{"compound": "AgNCO", "space_group": "#11", "method": "DFT-LDA", "lowest optical phonon at the zone centre (negative if imaginary) [cm⁻¹]": 31.33}
{"compound": "GaBiO4", "space_group": "#65", "method": "DFT-LDA", "remark": "doubtful", "lowest optical phonon at the zone centre (negative if imaginary) [cm⁻¹]": 79.40}
{"compound": "potassium tetrachlorozincate", "space_group": "#139", "system": "using the Rb2ZnCl4 cell parameters", "method": "PET-OMat-S (machine-learned potential)", "lowest optical phonon at the zone centre (negative if imaginary) [cm⁻¹]": 20.07}
{"compound": "MgTiZnGa", "space_group": "#47", "method": "HSE", "lowest optical phonon at the zone centre (negative if imaginary) [cm⁻¹]": 133.1}
{"compound": "ilmenite (TiFeO3)", "method": "GGA-PBEsol", "lowest optical phonon at the zone centre (negative if imaginary) [cm⁻¹]": 155.3}
{"compound": "CrMn2Ni", "space_group": "P4/mmm", "system": "+1.5% uniaxial strain along [100], other dimensions held", "method": "PET-OMat-S (machine-learned potential)", "lowest optical phonon at the zone centre (negative if imaginary) [cm⁻¹]": 159.2}
{"compound": "ordered Al0.75In0.25Se", "space_group": "#221", "system": "+1.6% axial strain along [110] at fixed cross-section", "method": "PET-MAD-S 1.6 (machine-learned potential)", "lowest optical phonon at the zone centre (negative if imaginary) [cm⁻¹]": 49.57}
{"compound": "perovskite potassium tantalate", "system": "relaxed from P4mm", "method": "r²SCAN", "remark": "doubtful: the cell's symmetry or starting geometry may have kept it from a lower structure", "lowest optical phonon at the zone centre (negative if imaginary) [cm⁻¹]": -26.71}